formula  space group  theory  remark  onset of direct absorption at 1 per μm [eV]  theoretical onset above band gap [eV]  onset of direct absorption at 10 per μm [eV]  direct absorption at 589 nm [per μm]  efficiency of an ideal solar cell 0.5 μm thick by direct absorption [%]
Mn5SnCl12  C2/m  r2SCAN+U+rVV10 shifted to the HSE06 gap  -  4.32  0.28  4.87  0.00  0.0
PBr5  Pbcm  r2SCAN+rVV10 shifted to the HSE06 gap  -  2.89  0.11  2.95  0.00  5.7
tetragonal Cs3 Ga1 Li2 Mo4 O16  No. 122  r2SCAN shifted to the HSE06 gap  -  5.78  0.04  5.98  0.00  0.0
monoclinic Gd2 O15 W4  No. 14  r2SCAN shifted to the HSE06 gap  -  5.54  0.07  5.68  0.00  0.0
triclinic B3 Ba2 O9 Sc1 Zn1  No. 2  r2SCAN shifted to the HSE06 gap  -  6.29  0.29  6.56  0.00  0.0
rhombohedral Ca1 O6 P2 Tl2  No. 166  r2SCAN shifted to the HSE06 gap  -  5.12  0.44  5.21  0.00  0.0
orthorhombic PtC4N2H16Cl6  No. 71  r2SCAN+rVV10 shifted to the HSE06 gap  -  3.85  0.26  4.40  0.00  0.3
monoclinic K2 S4 Si1  No. 12  r2SCAN+rVV10 shifted to the HSE06 gap  -  3.95  0.54  4.14  0.00  0.2
CsTlCu2I4  I222  r2SCAN+rVV10 shifted to the HSE06 gap  -  3.85  0.07  3.87  0.00  0.2
tetragonal Ba1 Cr1 O4  No. 88  r2SCAN shifted to the HSE06 gap  -  4.13  0.06  4.34  0.00  0.0
Bi2S6O21  P-1  r2SCAN shifted to the HSE06 gap + spin-orbit coupling  -  4.82  0.03  5.03  0.00  0.0
Cs4PaSe4  I-42m  r2SCAN+rVV10 shifted to the HSE06 gap  -  2.80  0.23  5.12  0.00  1.5
beta-NaFeO2-type ZnGeN2  -  r2SCAN shifted to the HSE06 gap  -  3.31  0.06  4.34  0.00  2.2
Cs2SrU2O7  I4/mmm  r2SCAN+U shifted to the HSE06 gap  -  5.15  1.39  5.42  0.00  0.1
monoclinic Al1 Br3 H6 N2  No. 12  r2SCAN+rVV10 shifted to the HSE06 gap  -  5.28  0.58  5.87  0.00  0.0
HfNb(PO4)3  R3c  r2SCAN shifted to the HSE06 gap  -  4.73  0.04  4.99  0.00  0.0
triclinic NpH3CPO5  No. 2  r2SCAN+rVV10 shifted to the HSE06 gap  -  4.18  0.50  5.19  0.00  0.0
tetragonal F5 Ga1 In2  No. 123  r2SCAN shifted to the HSE06 gap  -  4.00  0.24  4.33  0.00  0.0
Tl2Cu(SeO3)2  C2/m  r2SCAN+rVV10 shifted to the HSE06 gap  -  2.87  0.04  3.66  0.00  5.6
hexagonal Ba1 Ga1 Nd1 O7 Zn3  No. 186  r2SCAN shifted to the HSE06 gap  4f levels left out  3.94  0.02  4.92  0.00  0.0
monoclinic B1 Cl1 F4 Hg1  No. 12  r2SCAN+rVV10 shifted to the HSE06 gap  -  4.38  0.42  4.93  0.00  0.0
orthorhombic Au1 O1 S1 Y1  No. 17  r2SCAN shifted to the HSE06 gap  -  3.29  0.30  3.66  0.00  2.1
trigonal Cs1 F6 K1 Pt1  No. 163  r2SCAN shifted to the HSE06 gap  -  5.17  0.03  7.67  0.00  0.0
triclinic Mo5 O17 Tl4  No. 2  r2SCAN shifted to the HSE06 gap  -  3.41  0.15  4.14  0.00  1.6
monoclinic Ba1 Co1 O5 Pa1  No. 15  r2SCAN+U shifted to the HSE06 gap  -  3.03  0.03  3.56  0.00  3.4
CrTa2O5N  Pmn21  r2SCAN+U shifted to the HSE06 gap  -  3.55  0.35  4.04  0.00  1.2
monoclinic C14H14Cl2N2O4Zn  No. 15  r2SCAN+rVV10 shifted to the HSE06 gap  -  4.63  0.56  4.63  0.00  0.0
Pb3Zr2TiO9  Cm  r2SCAN shifted to the HSE06 gap  -  3.98  0.04  4.61  0.00  0.0
Na2LiInBr4  Cmcm  r2SCAN+rVV10 shifted to the HSE06 gap  -  4.26  0.04  4.44  0.00  0.0
monoclinic Be1 F6 Gd1 Rb1  No. 11  r2SCAN shifted to the HSE06 gap  -  9.84  0.21  9.98  0.00  0.0
Y2ZnS4  Pnma  r2SCAN shifted to the HSE06 gap  -  3.80  0.42  4.19  0.00  0.6
triclinic Cu2 H1 K3 O14 P4  No. 2  r2SCAN shifted to the HSE06 gap  -  4.45  0.04  4.75  0.00  0.0